| crystal | space group | case | theory | remark | result |
|---|---|---|---|---|---|
| Zr3Pt3Ge2C | I-4m2 | - | DFT (PBEsol) | - | directionally averaged hole effective mass (harmonic mean) 0.298 m_e; G_VRH 35.43 GPa; polycrystalline Young's modulus (Hill) 99.05 GPa; elastic constant C11 230.3 GPa; elastic constant C12 105.5 GPa |
| SrCuSn4 | P21/m | - | r2SCAN meta-GGA | - | average Sr Bader charge 1.36 e; average Cu Bader charge -0.32 e; average Sn Bader charge -0.26 e |
| CaZnSnF6 | P312 | - | HSE06 hybrid DFT | - | high-frequency dielectric constant ε∞ 2.54; index of refraction 1.59; birefringence δ 0.004; below-gap reflectance 0.052; electronic contribution to the polarizability 11.1 Å³ per formula unit |
| Ir(111) on top of Ag2BaGeS4(110) | - | - | r²SCAN+rVV10 | - | shortest interfacial contact distance 2.31 Å; interface dipole potential step ΔV 1.48 eV |
| Co2NiPt2 | R3m | - | HSE06 hybrid DFT | - | average DOS within approximately ±0.2 eV of the Fermi level 0.458 states/eV per atom; spin polarisation near the Fermi level -46.30 %; largest single-site spin moment (m_max) 2.353 Bohr magnetons |
| C4H5ClN2O4 | P21/c | under 4.5 GPa | rVV10 | doubtful | directionally averaged hole effective mass (harmonic mean) 5.854 m_e |
| Ta2Sn2S7Se | P3m1 | - | TM | doubtful: it includes the strain energy of another functional's geometry | ΔEf -0.77 eV per atom |
| NiPd5C2 | C2 | - | MACE-MPA-0 (machine-learned potential) | - | atomic volume 13.0 Å³ per atom |
| ordered CdTe0.5Se0.25S0.25 | I-4 | - | r2SCAN meta-GGA | - | magnetic moment per atom 0.00 μB per atom |
| Y16Al15RuO48 | P-1 | - | r²SCAN0 | the magnetic order is undecided | magnetic moment per atom 0.01 μB per atom |
| Cu2CdSiSe2Te2 | Fmm2 | -2.25% isotropic strain within the (100) plane | HSE06 hybrid DFT | - | a-axis lattice constant 8.537 Å; cell length b 8.310 Å; lattice constant c 11.16 Å; density 5.711 g/cm^3; avg. NN distance rNN 2.437 Å; d_min(Cu–first shell) 2.432 Å |
| AgCuCdSiS4 | I-4 | - | r2SCAN meta-GGA | - | 298 K rms displacement ⟨u_c²⟩^(1/2) of silicon atoms 0.093 Å; root-mean-square displacement of silicon perpendicular to the c axis at 298 K 0.091 Å; 298 K rms displacement ⟨u_c²⟩^(1/2) of sulfur atoms 0.109 Å; root-mean-square displacement of sulfur perpendicular to the c axis at 298 K 0.107 Å |